DFT results

| crystal | symmetry | functional | computed Eg^dir (with SOC) [eV] |
|---|---|---|---|
| C12H16AuNS | P-1, triclinic | r2SCAN+rVV10 | 2.73 |